Formula & Space group & Method & Result \\
\hline
K3RuO5 & P63mc & DFT-r2SCAN & volume of the conventional unit cell (Z = 2) 333.9 Å³ \\
orthorhombic Zr$_2$FeAu & No. 26 & DFT-r2SCAN & cell volume (Z = 2) 147.2 Å³ \\
Rb2MnF4 & I4/mmm & PET-OMat-S (machine-learned potential) & unit cell volume (Z = 2) 261.2 Å³; volume per atom 18.66 Å³ \\
cubic magnesium silicide & - & PET-MAD-S 1.6 (machine-learned potential) & unit cell volume 253.7 Å³; number of atoms in the cell 12 \\